DFT-r2SCAN predicts that RbPoO2(OH) (P-1) has a principal EFG component V_zz at the Rb site of 3.59 ×10²¹ V/m², a η_Q(Rb) of 0.39, an absolute value of eQV_zz/h at the rubidium nucleus of 11.6 MHz, a highest Rb NQR frequency of 5.94 MHz, a principal EFG component V_zz at the Po site of -80.3 ×10²¹ V/m² and a η_Q(Po) of 0.64. DFT-r2SCAN predicts that KRb₂CsSb₂O₅ (Cm) has a calculated band gap E_g of 3.19 eV. DFT-r2SCAN predicts that Zn₃Pt₄ScSr₂ (P4̄m2) has an absolute value of eQV_zz/h at the scandium nucleus of 9.88 MHz and a highest Sc NQR frequency of 2.12 MHz. r2SCAN+rVV10 shifted to the HSE06 gap predicts that Al₂LiRbCl₈ (R3̄) has a refractive index for 589 nm light polarised normal to the c axis of 1.69 and a refractive index along the c axis at 589 nm of 1.68. DFT-r2SCAN predicts that δ-AlO₂H (Pmn2₁) has a formation energy per atom of -2.47 eV/atom. In the lab, AlO2H (boehmite, Cmcm) shows a formation enthalpy of -986.8 kJ/mol (298 K). DFT-r2SCAN gives Nb7S8 (P3m1) a formation energy per atom of -1.17 eV/atom. r2SCAN+rVV10 predicts that Fd-3m LaMg2(110) on I-42d AgInS2(101) (remark: this method failed a lab check: work of separation) has a work of separation (WoS) of 2.29 J m⁻². DFT-r2SCAN predicts that In₈CuLa₂ (P4/mmm) has a distance between the nearest copper and indium atoms of 2.80 angstrom, a first-neighbor distance r(In–In) of 2.94 angstrom and a distance between the nearest lanthanum and indium atoms of 3.33 angstrom.